First-principles data

We ran DFT-PBEsol on TaVSn₂ (I4mm) (at a pressure of 2 GPa) (remark: without LO-TO splitting) and found that its highest phonon wavenumber at q = 0 (without LO–TO splitting) is 228 cm⁻¹.
When C4H6Cl10Ge4 (P-1) (+1% uniaxial strain along [010], other dimensions held) is calculated with r2SCAN+D3(BJ), the elastic strain energy is 0.052 meV atom⁻¹ and the tension-positive uniaxial stress is 0.131 GPa.
We ran DFT-PBEsol on Cu₄P₃Se₄ (P1̄) and found that its CBM effective mass is 0.42 m_0.
We ran r2SCAN+rVV10 on K₂LiPaS₄ (P2/m) and found that its CBM effective mass is 11.00 m_0.
When MgZrNiZn (F4̄3m) is calculated with DFT (r2SCAN), the ωp is 3.33 eV, the square root of the mean-square Fermi velocity is 3.71 ×10⁵ m/s and the resistivity–mean free path product (ρλ) is 18.1 ×10⁻¹⁶ Ω m².
When orthorhombic zinc silicon nitride (geometry optimized with r2SCAN) is calculated with DD-r2SCANH with spin-orbit coupling, the theoretical smallest direct gap is 5.88 eV.
When Ca₂CoWO₆ (R3) is calculated with r2SCAN+U, the theoretical Eg (nonpolar reference) is 2.52 eV.
We ran r2SCAN+rVV10 on Sn2Mo2S3Se5 (P3m1) and found that its enthalpy of formation is -0.44 eV atom⁻¹.
When Ca₃SbBr₃ (Pm3̄m) is calculated with PET-MAD-S 1.6 (machine-learned potential), the lowest optical-branch frequency at the BZ center (negative for an imaginary mode) is 47.35 cm⁻¹, the direction-averaged lattice contribution to the thermal conductivity at 300 K is 2.433 W m⁻¹ K⁻¹ and the orientation-averaged phonon thermal conductivity at 300 K for isotopically pure material is 2.457 W m⁻¹ K⁻¹.
We ran r2SCAN with HSE06 band edges on antisite C on the O sublattice in ScAlCO (P6₃mc) (remark: further charges may be stable) and found that its zero-phonon line energy E_ZPL for capture of an electron by the defect with charge -1 is 1.24 eV, its structural relaxation energy after a defect of charge -1 captures an electron is 0.41 eV, its average phonon energy for electron capture in charge state -1 is 64 meV, its lower bound on the Huang–Rhys factor S for electron capture in charge state -1 is 6.4, its classical energy barrier to non-radiative electron capture by the defect in charge state -1 is 0.41 eV and its Eem (radiative e⁻ capture, initial charge -1) is 0.83 eV.
We ran DFT (r2SCAN) on Cu11Au7Si2 (C2) and found that its calculated density is 12.79 g/cm3, its energy above the convex hull of competing phases is 31 meV atom⁻¹, its atomisation energy per atom is 3.84 eV atom⁻¹ and its Fermi-level density of states is 0.28 per eV per atom.
When Zr₃CN₂ (P6₃/mmc) is calculated with PET-OMat-S (machine-learned potential), the lowest optical-branch frequency at the BZ center (negative for an imaginary mode) is 73.55 cm⁻¹.